MnPtGe (No. 62) by r²SCAN => Mn-projected spin moment magnitude from a calculation with spin-orbit coupling 4.15 μB